Co1 Ni1 Si4 in R-3m, #166 | r²SCAN+rVV10 | volume of the unit cell (hexagonal axes) 226.5 Å³ | number of atoms in the cell 18
Rh7Ge in Pmm2 | MACE-MPA-0 (machine-learned potential) | cell volume V (8 atoms) 113.0 Å³ | volume per atom 14.13 Å³
As1 Au1 In2 Te2 in I-4m2, #119 | DFT-HSE06 | volume of the unit cell 379.2 Å³ | number of formula units Z 2
Ni2 Pd1 in Immm, #71 | MEAM (force field) | conventional cell volume 74.54 Å³ | number of atoms in the cell 6
Al6 Ta1 Ti1 in Cmmm, #65 | DFT-r2SCAN | unit cell volume 250.1 Å³ | number of formula units Z 2
wurtzite MgS | DFT-r2SCAN | unit-cell volume 90.29 Å³ | number of atoms in the cell 4
Pt2 Zr1 in Immm, #71 | r²SCAN+rVV10 | unit cell volume 103.7 Å³ | number of atoms in the cell 6
Pt1 Ti1 Y1 in P4/nmm, #129 | DFT-HSE06 | unit-cell volume 128.9 Å³ | number of formula units Z 2
ZrTiN2 in P-6m2 | TPSS | volume of the unit cell (4 atoms) 43.42 Å³
Rb2LiCmCl6 in Fm-3m | r²SCAN+rVV10 | volume of the conventional unit cell (40 atoms) 1113 Å³ | volume per atom 27.83 Å³
Ga2 In3 P5 in R3m, #160 | DFT (LDA) | cell volume (hexagonal axes) 684.2 Å³ | number of formula units Z 3
Ca2 Ir1 La2 in P4/mmm, #123 | optB88-vdW | unit-cell volume 181.4 Å³ | number of atoms in the cell 5 | volume per atom 36.27 Å³
Ga1 Nb1 in Cmmm, #65 | DFT-PBEsol | conventional cell volume (4 atoms) 64.61 Å³
Ag1 Au2 Cl9 Tl3 in P-3m1, #164 | r²SCAN+rVV10 | volume of the unit cell (Z = 1) 381.1 Å³ | volume per atom 25.41 Å³
Al1 Ru3 in Fm-3m, #225 | DFT-PBEsol | unit cell volume 217.6 Å³ | number of formula units Z 4
Al2 B3 H1 O8 in Fmm2, #42 | DFT-r2SCAN | cell volume (Z = 8) 793.0 Å³
Mn2W in C2/m | DFT-PBEsol | cell volume V (12 atoms) 150.1 Å³ | volume per atom 12.50 Å³
Nb4Al3Mo2 in P-3m1 | MS1 | unit cell volume 148.8 Å³ | number of formula units Z 1
cinnabar HgTe in P3121 | r²SCAN+rVV10 | unit cell volume (Z = 3) 185.0 Å³
CoNiSi2 in Pmn21 | PET-OMAD-S (machine-learned potential) | cell volume (16 atoms) 185.8 Å³
ordered Ga0.25Al0.75As in P-43m, #215 | DFT-r2SCAN | conventional cell volume 182.6 Å³ | number of atoms in the cell 8
A15 Mo3Si in Pm-3n | DFT-r2SCAN | cell volume 117.0 Å³ | number of atoms in the cell 8
In1 Te3 in Cmcm, #63 | r²SCAN+rVV10 | cell volume (Z = 4) 491.2 Å³
Pd1 Pt6 in C2/m, #12 | DFT-PBEsol | unit-cell volume 209.0 Å³ | number of formula units Z 2 | volume per atom 14.93 Å³
HfTiSi2 in P21/m | PET-OMAD-S (machine-learned potential) | unit cell volume (8 atoms) 125.4 Å³
Zn7Ni8CoO16 in R-3m | r²SCAN+U | volume of the unit cell (hexagonal axes) 906.2 Å³ | number of atoms in the cell 96 | volume per atom 9.440 Å³
TeOS in P21/m | DFT (LDA) | unit cell volume (6 atoms) 100.7 Å³
rutile TaO2 in P4_2/mnm, #136 | SevenNet-l3i5 (machine-learned potential) | cell volume V (6 atoms) 72.08 Å³ | volume per atom 12.01 Å³
Br1 Cu2 P1 in R3m, #160 | DFT-PBE | cell volume V (hexagonal axes, 12 atoms) 242.2 Å³
Al2 Ge1 S1 Se3 Sn1 in Cm, #8 | DFT-PBEsol | unit cell volume 371.3 Å³ | number of atoms in the cell 16 | volume per atom 23.20 Å³
Ga1 In6 in Pbcm, #57 | DFT-r2SCAN | unit cell volume (28 atoms) 719.0 Å³ | volume per atom 25.68 Å³
As2 Au2 Ba1 Pb1 in P-3m1, #164 | DFT-r2SCAN | volume of the unit cell 153.0 Å³ | number of formula units Z 1 | volume per atom 25.50 Å³